First-principles data

r2SCAN+D3(BJ) predicts that ordered Al0.875In0.125As (space group P-3m1) has a unit cell volume of 295.0 Å³ and a number of atoms in the cell of 16. DFT (r2SCAN) predicts that Pb2GeO4 (space group I4/mmm) has a unit cell volume (Z = 2) of 190.9 Å³. DFT (r2SCAN) gives AlTiO3 (space group R32) a unit cell volume (hexagonal axes) of 285.0 Å³, a number of formula units Z of 6 and a volume per atom of 9.500 Å³. SevenNet-0 (machine-learned potential) predicts that Hf4CN3 (space group P4/mmm) has a unit cell volume (Z = 1) of 95.02 Å³. DFT (r2SCAN) gives Zn3Al2S6 (space group R3) a unit cell volume (hexagonal axes, Z = 3) of 683.4 Å³. MACE-MPA-0 (machine-learned potential) gives Zn3Co (space group I4/mmm) a unit cell volume (8 atoms) of 103.7 Å³. PET-MAD-S 1.6 (machine-learned potential) gives A15 Mo3Al a unit cell volume of 121.9 Å³, a number of formula units Z of 2 and a volume per atom of 15.23 Å³. DFT (r2SCAN) predicts that FeSn2Ge (space group P42/mnm) has a unit cell volume (Z = 4) of 336.5 Å³ and a volume per atom of 21.03 Å³. DFT (r2SCAN) gives W2Ru7Co (space group P3m1) a unit cell volume of 137.8 Å³ and a number of atoms in the cell of 10. PET-OMAD-S (machine-learned potential) gives LaAgCdP2 (space group P3m1) a unit cell volume (5 atoms) of 107.6 Å³. DFT (r2SCAN) gives Ag4Au2Sn3 (space group C2/m) a unit cell volume of 376.6 Å³ and a number of formula units Z of 2. DFT-PBEsol predicts that Au2InScSe3S (space group P1) has a unit cell volume (8 atoms) of 186.9 Å³.